Formula, Space group, Functional, Result
Y6SiAs2S3, No. 12, DFT (r2SCAN), unit cell volume (Z = 2) 554.9 Å³
Sb3AsO4F4, P1, r2SCAN+D3(BJ), unit cell volume (Z = 1) 203.8 Å³
CoNiBe2, No. 225, DFT (r2SCAN), unit cell volume 136.5 Å³; number of formula units Z 4; volume per atom 8.530 Å³
Ca2LaGa6, No. 191, PET-MAD-S 1.6 (machine-learned potential), unit cell volume (9 atoms) 207.7 Å³; volume per atom 23.07 Å³